Computed values

At the r²SCAN level, tetragonal YSc₂In₉ (P4/mmm) shows a real relative permittivity (n² − k²) at 633 nm of -17 and an absorptive part ε2 of the complex permittivity for 633 nm light of 29.

According to r²SCAN, Mg3RuIr2Sn3 (P-62m) has a real relative permittivity (n² − k²) at 633 nm of -1.9 and an absorptive part ε2 of the complex permittivity for 633 nm light of 13.

According to r²SCAN, YPt3Zn2 (P6/mmm) has a real relative permittivity (n² − k²) at 633 nm of -0.51 and an absorptive part ε2 of the complex permittivity for 633 nm light of 20.

At the r²SCAN level, tetragonal LaNiPdSb₂ (P4/nmm) shows a real relative permittivity (n² − k²) at 633 nm of 0.50 and an absorptive part ε2 of the complex permittivity for 633 nm light of 15.

According to r²SCAN, Ba2CaSn2 (C2/m) has a real relative permittivity (n² − k²) at 633 nm of 11 and an absorptive part ε2 of the complex permittivity for 633 nm light of 17.

According to r²SCAN, monoclinic V₂W₂Cr (C2/m) has a real relative permittivity (n² − k²) at 633 nm of 0.42 and an absorptive part ε2 of the complex permittivity for 633 nm light of 29.

According to r²SCAN, cubic CuHgCr₄S₈ (F-43m) has a real relative permittivity (n² − k²) at 633 nm of 11 and an absorptive part ε2 of the complex permittivity for 633 nm light of 6.3.

At the r²SCAN level, monoclinic La₂PdGe₂ (C2/m) shows a real relative permittivity (n² − k²) at 633 nm of 6.4 and an absorptive part ε2 of the complex permittivity for 633 nm light of 17.

At the r²SCAN level, monoclinic Ca₄Ni₂Ga₃ (C2/m) shows a real relative permittivity (n² − k²) at 633 nm of -5.6 and an absorptive part ε2 of the complex permittivity for 633 nm light of 12.

According to r²SCAN, monoclinic LaNi₂B₂ (C2/c) has a real relative permittivity (n² − k²) at 633 nm of 3.2 and an absorptive part ε2 of the complex permittivity for 633 nm light of 18.

According to r²SCAN, Sc5Rh4Pd (P4/mmm) has a real relative permittivity (n² − k²) at 633 nm of -5.5 and an absorptive part ε2 of the complex permittivity for 633 nm light of 10.

At the r²SCAN level, monoclinic WRh₆Pt (C2/m) shows a real relative permittivity (n² − k²) at 633 nm of -23 and an absorptive part ε2 of the complex permittivity for 633 nm light of 38.